HSE06 predicts that orthorhombic aluminum antimonate (AlSbO4) in Cmmm has a computed smallest direct gap of 3.82 eV.